Simulation summary

Task: estimate the r²SCAN result for Cu2Ga3Al [P-4m2].
Answer: resistivity × MFP, worst axis 10.0 ×10⁻¹⁶ Ω m²

Task: estimate the r²SCAN result for YMg2Sn2 [Cmcm, #63].
Answer: resistivity × MFP, worst axis 30.7 ×10⁻¹⁶ Ω m²

Task: estimate the r²SCAN result for Gd2CoAl4Ge2 [I4/mmm, #139].
Answer: resistivity × MFP, worst axis 146 ×10⁻¹⁶ Ω m²

Task: estimate the r²SCAN result for LaAu3Al2 [Cmmm, #65].
Answer: resistivity × MFP, worst axis 14.4 ×10⁻¹⁶ Ω m²

Task: estimate the r²SCAN result for Ni14CuZn [Amm2, #38].
Answer: resistivity × MFP, worst axis 9.24 ×10⁻¹⁶ Ω m² and current spin polarization 57 %

Q: What does r²SCAN give for Ba2ZnIn4Al3 [P-4m2, #115]?
A: The resistivity × MFP, worst axis is 50.8 ×10⁻¹⁶ Ω m².

Q: What does r²SCAN+rVV10 give for SrAlBi [Pnma]?
A: The resistivity × MFP, worst axis is 151 ×10⁻¹⁶ Ω m².

Task: estimate the r²SCAN result for Sc4PtC2 [Cmcm, #63].
Answer: resistivity × MFP, worst axis 42.6 ×10⁻¹⁶ Ω m² and current spin polarization -18 %

Task: estimate the r²SCAN result for CaMg3Cu2 [P6/mmm].
Answer: resistivity × MFP, worst axis 19.1 ×10⁻¹⁶ Ω m²

Task: estimate the r²SCAN result for Nb6Mo5Co [Immm, #71].
Answer: resistivity × MFP, worst axis 15.5 ×10⁻¹⁶ Ω m²

Q: What does r²SCAN give for Mg4Ag2Au3 [C2/m, #12]?
A: The resistivity × MFP, worst axis is 11.6 ×10⁻¹⁶ Ω m².

Task: estimate the r²SCAN result for Y4Ru3Pd [P4/mmm, #123].
Answer: resistivity × MFP, worst axis 13.9 ×10⁻¹⁶ Ω m²

Q: What does r²SCAN give for Rb2YTe3O12 [R-3m, #166]?
A: The resistivity × MFP, worst axis is 110 ×10⁻¹⁶ Ω m² and the current spin polarization is -100 %.

Task: estimate the r²SCAN result for BaNi2Sb2 [P21/m].
Answer: resistivity × MFP, worst axis 45.5 ×10⁻¹⁶ Ω m²

Q: What does r²SCAN+rVV10 give for Tl2CuS6 [C2/c, #15]?
A: The resistivity × MFP, worst axis is 192 ×10⁻¹⁶ Ω m².

Q: What does r²SCAN give for MgTi2Ga2 [P4/mbm]?
A: The resistivity × MFP, worst axis is 56.1 ×10⁻¹⁶ Ω m².

Task: estimate the r²SCAN+rVV10 result for Pt5RhSe12 [C2/m, #12].
Answer: resistivity × MFP, worst axis 107 ×10⁻¹⁶ Ω m²

Q: What does r²SCAN give for ThRuHg [Cmcm, #63]?
A: The resistivity × MFP, worst axis is 31.3 ×10⁻¹⁶ Ω m².

Q: What does r²SCAN give for Mg2Pd4Al3 [C2/m]?
A: The resistivity × MFP, worst axis is 12.8 ×10⁻¹⁶ Ω m².

Task: estimate the r²SCAN result for Pd7SnSb2As2 [I4/mmm, #139].
Answer: resistivity × MFP, worst axis 200 ×10⁻¹⁶ Ω m²

Q: What does r²SCAN give for NaLi3Rh2O6 [C2/m]?
A: The resistivity × MFP, worst axis is 138 ×10⁻¹⁶ Ω m² and the current spin polarization is -100 %.

Task: estimate the r²SCAN result for Pd2As [P-62m, #189].
Answer: resistivity × MFP, worst axis 16.2 ×10⁻¹⁶ Ω m²

Q: What does r²SCAN give for FeSbTe [Pmn2_1, #31]?
A: The resistivity × MFP, worst axis is 209 ×10⁻¹⁶ Ω m².

Task: estimate the r²SCAN+rVV10 result for KGaSb [Pmmn].
Answer: resistivity × MFP, worst axis 752 ×10⁻¹⁶ Ω m²

Q: What does r²SCAN give for IrCu6Zn10 [P-31m, #162]?
A: The resistivity × MFP, worst axis is 13.4 ×10⁻¹⁶ Ω m².

Q: What does r²SCAN give for K3NaOs2O9 [P6_3/mmc, #194]?
A: The resistivity × MFP, worst axis is 683 ×10⁻¹⁶ Ω m².

Q: What does r²SCAN give for NiPd2Sb6 [P-31m, #162]?
A: The resistivity × MFP, worst axis is 22.7 ×10⁻¹⁶ Ω m².

Q: What does r²SCAN give for Zr3Pd4Ge2Si2 [Immm, #71]?
A: The resistivity × MFP, worst axis is 149 ×10⁻¹⁶ Ω m².

Q: What does r²SCAN give for YAu4Sn [P6/mmm, #191]?
A: The resistivity × MFP, worst axis is 22.4 ×10⁻¹⁶ Ω m².

Task: estimate the r²SCAN result for Y2Zn3Ga2 [C2/m, #12].
Answer: resistivity × MFP, worst axis 19.7 ×10⁻¹⁶ Ω m²

Q: What does r²SCAN give for Mg5Pd3Zn [P6_3/mcm, #193]?
A: The resistivity × MFP, worst axis is 12.7 ×10⁻¹⁶ Ω m².

Q: What does r²SCAN give for Ni2ZnGa [P4/mmm, #123]?
A: The resistivity × MFP, worst axis is 7.70 ×10⁻¹⁶ Ω m².